Within r2SCAN meta-GGA, a pair made of substitutional Al and substitutional C in Si is found to have a minimum energy found with respect to the nearest pair for charge -1 and defect–defect distance 3.85 Å of 0.66 eV, a minimum energy found with respect to the nearest pair for charge -1 and defect–defect distance 4.52 Å of 0.76 eV and a minimum energy found with respect to the nearest pair for charge -1 and defect–defect distance 5.45 Å of 0.73 eV.